Simulation summary

Task: estimate the PBE+D3(BJ) result for a sheet of Bi4SSe5 in C2/m (1 layer).
Answer: cleavage energy Ecl 0.4 J/m^2

Q: What does PET-MAD-S 1.6+D3(BJ) (machine-learned potential) give for a 2D slab of ordered Hf0.75Zr0.25S1.25Se0.75 in No. 6 (2-layer-thick film)?
A: The cleavage energy Ecl is 0.4 J/m^2.

Q: What does PBE+D3(BJ) give for a sheet of InTeI in P21/c (1 layer)?
A: The cleavage energy Ecl is 0.2 J/m^2.

Task: estimate the PET-OMAD-S+D3(BJ) (machine-learned potential) result for a 2D slab of α-bismuth(III) selenide (2-layer-thick film).
Answer: cleavage energy Ecl 0.6 J/m^2

Q: What does LDA give for a 2D slab of orthorhombic germanium monosulfide (3-layer-thick film) (remark: doubtful)?
A: The cleavage energy Ecl is 0.5 J/m^2.

Task: estimate the PBE+D3(BJ) result for a sheet of Zn2Sn2Se3Te3 in Cm (2 layers).
Answer: cleavage energy Ecl 0.4 J/m^2

Q: What does rev-vdW-DF2 give for a 2D slab of GST124 in No. 160 (thickness 1 layer)?
A: The cleavage energy Ecl is 0.4 J/m^2.

Q: What does PBE+D3(BJ) give for a sheet of PtPdS4 in P2/m (2 layers)?
A: The cleavage energy Ecl is 0.7 J/m^2.

Q: What does PET-OMAD-S+D3(BJ) (machine-learned potential) give for a sheet of Hf2ZrSSe5 in Cm (1 layer)?
A: The cleavage energy Ecl is 0.7 J/m^2.

Q: What does PBE+D3(BJ) give for a 2D slab of bismuth(III) telluride in No. 166 (3-layer-thick film)?
A: The cleavage energy Ecl is 0.5 J/m^2.

Q: What does PBE+D3(BJ) give for a 2D slab of tetragonal stannous oxide (2-layer-thick film)?
A: The cleavage energy Ecl is 0.6 J/m^2.

Q: What does PBE+D3(BJ) give for a 2D slab of WNbS4 in No. 8 (2-layer-thick film)?
A: The cleavage energy Ecl is 0.6 J/m^2.

Task: estimate the PBE+D3(BJ) result for a 2D slab of ordered In0.5Ga0.5Se in No. 160 (thickness 1 layer).
Answer: cleavage energy Ecl 0.3 J/m^2

Task: estimate the rev-vdW-DF2 result for a 2D slab of FeMnCl4 in No. 12 (2-layer-thick film).
Answer: cleavage energy Ecl 0.2 J/m^2

Task: estimate the PET-OMat-S+D3(BJ) (machine-learned potential) result for a 2D slab of BiSbSeTe2 in No. 160 (thickness 1 layer).
Answer: cleavage energy Ecl 0.4 J/m^2

Q: What does PBE+D3(BJ) give for a 2D slab of TiPBr in No. 59 (2-layer-thick film)?
A: The cleavage energy Ecl is 0.4 J/m^2.